DFT (r2SCAN) run on Ti4PS5 in No. 12 (remark: metallic, and in good metals electrons carry most of the heat) finished: bulk-to-shear modulus ratio = 1.45, longitudinal elastic wave velocity (v_l) = 6.61 km s⁻¹, shear wave velocity = 3.96 km s⁻¹, average sound speed v_avg = 4.38 km s⁻¹, Debye temperature θ_D = 499 K, minimum lattice thermal conductivity = 1.2 W/(m·K)
DFT (r2SCAN) run on Pd7Pt in Fm-3m (remark: metallic, and in good metals electrons carry most of the heat) finished: bulk-to-shear modulus ratio = 3.42, longitudinal elastic wave velocity (v_l) = 4.52 km s⁻¹, shear wave velocity = 2.07 km s⁻¹, average sound speed v_avg = 2.34 km s⁻¹, Debye temperature θ_D = 282 K, minimum lattice thermal conductivity = 0.79 W/(m·K)
r2SCAN+rVV10 run on ordered TlI0.4Br0.6 in No. 12 finished: bulk-to-shear modulus ratio = 3.47, longitudinal elastic wave velocity (v_l) = 1.95 km s⁻¹, shear wave velocity = 0.89 km s⁻¹, average sound speed v_avg = 1.00 km s⁻¹, Debye temperature θ_D = 88 K, minimum lattice thermal conductivity = 0.18 W/(m·K)
DFT (r2SCAN) run on La5Si3N in No. 140 (remark: metallic, and in good metals electrons carry most of the heat) finished: bulk-to-shear modulus ratio = 1.87, longitudinal elastic wave velocity (v_l) = 4.11 km s⁻¹, shear wave velocity = 2.30 km s⁻¹, average sound speed v_avg = 2.56 km s⁻¹, Debye temperature θ_D = 255 K, minimum lattice thermal conductivity = 0.55 W/(m·K)
DFT (r2SCAN) run on CaAgGe2O6 in C2/c finished: bulk-to-shear modulus ratio = 2.12, longitudinal elastic wave velocity (v_l) = 4.84 km s⁻¹, shear wave velocity = 2.60 km s⁻¹, average sound speed v_avg = 2.91 km s⁻¹, Debye temperature θ_D = 362 K, minimum lattice thermal conductivity = 0.98 W/(m·K)
DFT (r2SCAN) run on Ta3GdO9 in No. 12 finished: bulk-to-shear modulus ratio = 1.91, longitudinal elastic wave velocity (v_l) = 6.05 km s⁻¹, shear wave velocity = 3.36 km s⁻¹, average sound speed v_avg = 3.75 km s⁻¹, Debye temperature θ_D = 491 K, minimum lattice thermal conductivity = 1.4 W/(m·K)
DFT (r2SCAN) run on La2BiO2 in I4/mmm (remark: metallic, and in good metals electrons carry most of the heat) finished: bulk-to-shear modulus ratio = 2.04, longitudinal elastic wave velocity (v_l) = 3.81 km s⁻¹, shear wave velocity = 2.07 km s⁻¹, average sound speed v_avg = 2.31 km s⁻¹, Debye temperature θ_D = 240 K, minimum lattice thermal conductivity = 0.54 W/(m·K)
r2SCAN+rVV10 run on InCdAgSe3 in No. 8 finished: bulk-to-shear modulus ratio = 4.28, longitudinal elastic wave velocity (v_l) = 3.52 km s⁻¹, shear wave velocity = 1.48 km s⁻¹, average sound speed v_avg = 1.68 km s⁻¹, Debye temperature θ_D = 165 K, minimum lattice thermal conductivity = 0.39 W/(m·K)
DFT (r2SCAN) run on CaAgF4 in I4/mcm finished: bulk-to-shear modulus ratio = 2.30, longitudinal elastic wave velocity (v_l) = 5.31 km s⁻¹, shear wave velocity = 2.79 km s⁻¹, average sound speed v_avg = 3.12 km s⁻¹, Debye temperature θ_D = 388 K, minimum lattice thermal conductivity = 1.1 W/(m·K)
DFT (r2SCAN) run on AlAuHf in No. 189 (remark: metallic, and in good metals electrons carry most of the heat) finished: bulk-to-shear modulus ratio = 2.00, longitudinal elastic wave velocity (v_l) = 4.56 km s⁻¹, shear wave velocity = 2.50 km s⁻¹, average sound speed v_avg = 2.79 km s⁻¹, Debye temperature θ_D = 316 K, minimum lattice thermal conductivity = 0.77 W/(m·K)
r2SCAN+rVV10 run on InSn2Br5 in I4/mcm finished: bulk-to-shear modulus ratio = 1.76, longitudinal elastic wave velocity (v_l) = 2.52 km s⁻¹, shear wave velocity = 1.43 km s⁻¹, average sound speed v_avg = 1.59 km s⁻¹, Debye temperature θ_D = 152 K, minimum lattice thermal conductivity = 0.31 W/(m·K)
DFT (r2SCAN) run on BiCa2SbO6 in No. 148 finished: bulk-to-shear modulus ratio = 2.10, longitudinal elastic wave velocity (v_l) = 5.98 km s⁻¹, shear wave velocity = 3.23 km s⁻¹, average sound speed v_avg = 3.60 km s⁻¹, Debye temperature θ_D = 444 K, minimum lattice thermal conductivity = 1.2 W/(m·K)